Simulation summary

Compound  Space group  Theory  Result
AgBiO<sub>2</sub> (silver bismuth oxide)  P4mm  SevenNet-l3i5+D3(BJ) (machine-learned potential)  unit cell volume 60.89 Å³; number of formula units Z 1
Fr<sub>2</sub>AmO<sub>3</sub> (francium americium oxide)  Cmc2<sub>1</sub>  DFT-r2SCAN  unit cell volume 596.9 Å³; number of formula units Z 4
PdNiSn<sub>4</sub> intermetallic  P4/mmm  r2SCAN+SOC  cell volume 128.7 Å³; number of atoms in the cell 6
ScIn<sub>2</sub>GaN<sub>4</sub> (scandium indium gallium nitride)  Pmm2  SevenNet-0 (machine-learned potential)  unit cell volume (8 atoms) 95.91 Å³; volume per atom 11.99 Å³